{"compound": "CdLaTl", "space_group": "P6_3/mmc", "method": "r2SCAN", "resistivity times mean free path along worst axis [×10⁻¹⁶ Ω m²]": 28.5, "spin polarisation of current [%]": -20}
{"compound": "SiS2-type BeI2", "system": "Be-site Mg, in equilibrium with the host's decomposition products", "method": "r²SCAN+rVV10 with HSE06 band edges", "formation energy with Fermi level at valence band top (charge 0) [eV]": 0.42, "formation energy with Fermi level at valence band top (charge -1) [eV]": 5.41, "formation energy with Fermi level at valence band top (charge -2) [eV]": 10.55}